Calculated properties

crystal	symmetry	case	method	remark	result
Ni4TeS3	Pm	-	PBEsol+DMFT	-	linear specific heat coefficient γ 17.776 mJ/(mol K²)
ScFe₄Zn₈	I4/mmm	-	r²SCAN	-	hull distance 94 meV/atom; E_coh 2.71 eV atom⁻¹; total density of states (TDOS) at E_F 0.59 per eV per atom; unenhanced Sommerfeld coefficient γ 17.9 mJ/(mol K²); ρ 7.10 g/cc
Mg₂AgAu₉	P4/mmm	-	r²SCAN	-	hull distance 8 meV/atom; E_coh 3.38 eV atom⁻¹; total density of states (TDOS) at E_F 0.28 per eV per atom; unenhanced Sommerfeld coefficient γ 7.9 mJ/(mol K²); ρ 15.41 g/cc; formation energy E_f calculated with spin–orbit coupling (SOC) -0.291 eV atom⁻¹
TiAuAl₂	P4/mmm	-	PBEsol+DMFT	-	linear specific heat coefficient γ 5.312 mJ/(mol K²)
Ca₂Ti₇O₁₆	R3̄	-	r²SCAN	-	vibrational entropy at 50 K 12 J/(mol K); vibrational entropy at 100 K 72 J/(mol K); vibrational entropy at 200 K 242 J/(mol K); vibrational entropy at 298 K 408 J/(mol K); vibrational entropy at 600 K 775 J/(mol K); vibrational entropy at 1000 K 1075 J/(mol K)
Hf₃Ti₃CN₂	P31m	-	PBEsol+DMFT	-	linear specific heat coefficient γ 27.441 mJ/(mol K²)
FeCoAl2	Fm-3m	at 5 GPa	r²SCAN	-	softest optical mode frequency at q = 0 (negative if unstable) 270.2 cm-1; α_V/3 (300 K) 7.196 ppm/K; Grüneisen constant γ at 300 K 1.482; isobaric heat capacity at 300 K 86.08 J/(mol K); entropy S at T = 298.15 K 78.92 J/(mol K)
La3Pd3Cu2	Cmcm	-	r²SCAN	-	hull distance 41 meV/atom; E_coh 4.59 eV atom⁻¹; total density of states (TDOS) at E_F 0.54 per eV per atom; unenhanced Sommerfeld coefficient γ 10.16 mJ/(mol K²); ρ 7.99 g/cc
a-Ge₀.₃₈As₀.₃₁Te₀.₃₁	-	-	r2SCAN+rVV10	a learned potential made the glass	vibrational entropy at 300 K 4.99 k_B per atom; zero-point energy 25.0 meV/atom
Ni₀.₅₁Cu₀.₃P₀.₁₉ metallic glass	-	-	r²SCAN	a learned potential made the glass	total density of states (TDOS) at E_F 0.50 per eV per atom; unrenormalised electronic heat capacity coefficient 1.4 ×10⁻⁴ k_B/K per atom
Ta4CN	C2/m	-	r²SCAN	-	vibrational entropy at 50 K 10.8 J/(mol K); vibrational entropy at 100 K 45.0 J/(mol K); vibrational entropy at 200 K 105.6 J/(mol K); vibrational entropy at 298 K 150.6 J/(mol K); vibrational entropy at 600 K 243.6 J/(mol K); vibrational entropy at 1000 K 316.8 J/(mol K)
LaZn₂Sn₂	Cmcm	-	r²SCAN	-	hull distance 76 meV/atom; E_coh 3.09 eV atom⁻¹; total density of states (TDOS) at E_F 0.30 per eV per atom; unenhanced Sommerfeld coefficient γ 3.55 mJ/(mol K²); ρ 7.17 g/cc; formation energy E_f calculated with spin–orbit coupling (SOC) -0.416 eV atom⁻¹